Q: What does r2SCAN shifted to the HSE06 gap give for NiCe₂BaS₅ in I4/mcm?
A: The theoretical onset–gap separation (E_onset − E_gap) is 0.11 eV, the direct absorption onset at α = 10 μm⁻¹ is 2.24 eV, the α_direct at λ = 589 nm is 0.00 per μm and the η_max of an ideal 0.5 μm thick solar cell (direct transitions only) is 12.8 %.